DFT results

crystal; symmetry; functional; volume of the conventional unit cell [Å³]; number of atoms in the cell; volume per atom [Å³]
w-BN; P63mc; DFT-PBE; 23.81; 4; 5.952